DFT results

Ga₆InSe₁₀ (R32) by hybrid DFT (HSE06) => theoretical lowest direct bandgap 2.39 eV, theoretical fundamental gap including spin–orbit effects 2.34 eV
AuAgSr₂ (Amm2) by DFT (r2SCAN) (remark: metallic, and in good metals electrons carry most of the heat) => K/G 2.15, longitudinal wave velocity 3.00 km/s, transverse sound velocity 1.61 km/s, mean acoustic wave velocity 1.79 km/s, TD 171 K, minimum lattice contribution to the thermal conductivity 0.35 W m⁻¹ K⁻¹
CaAgBiSe3 (P21/m) by r²SCAN+rVV10 => hull distance 80 meV atom⁻¹, atomization energy per atom 3.59 eV per atom, D_calc 6.44 g/cm^3, E_form (SOC) -0.869 eV per atom
Os₃ReSc₂ (P6₃/mmc) by the RPA on the bulk modulus (on r²SCAN's orbitals) => RPA bulk modulus 246 GPa
Cu/AlAs(001) metal-semiconductor junction by r²SCAN with HSE06 band edges (remark: this method failed a lab check: a barrier's change between two contacts on one III–V crystal; this method failed a lab check: a barrier's change between two nitrides or other such compounds on Si or Ge) => n-type Schottky barrier height 0.957 eV, p-type Schottky barrier height 1.04 eV
MgTe₆O₁₃ (R-3) by DFT (r2SCAN) => largest phonon frequency in the Brillouin zone 809 cm⁻¹, maximum ωLO(Γ) 808 cm⁻¹, average phonon frequency 332 cm⁻¹, first-moment Debye temperature 638 K, maximum phonon gap 48 cm⁻¹, phonon zero-point energy EZP 61.8 meV atom⁻¹
chalcopyrite CdGeP2 (I-42d) by PBE0 => lowest zone-center optical phonon frequency (negative if imaginary) 67.54 cm⁻¹
R3m MoS2(0001) on P21/c Ag2SiS3(10-1) by r²SCAN+rVV10 => W_sep 0.22 J m⁻², shortest film–substrate distance 2.59 Å, interface dipole potential -0.28 eV